* Sc2Ti2O7 [C2/m], at 600 K: DFT-r2SCAN lattice thermal conductivity (a) 4.0 W/(m K), lattice thermal conductivity (b) 3.3 W/(m K), lattice thermal conductivity (c) 3.4 W/(m K)
* low-temperature TiNaSi₂O₆ pyroxene, 600 K: r2SCAN+U lattice thermal conductivity 3.4 W/(m K), isotopically pure lattice thermal conductivity 3.4 W/(m K), lattice thermal conductivity in 100 nm grains 3.0 W/(m K), lattice thermal diffusivity 1.0 mm²/s, isochoric heat capacity 3.29 MJ/(m³ K), heat capacity weighted anharmonic linewidth percent of frequency 3.7